Task: estimate the r2SCAN result for HfZrCoNi (Amm2, orthorhombic) (under biaxial strain of -2% in the (001) plane) (remark: without LO-TO splitting).
Answer: ω_max(Γ) 237 cm^-1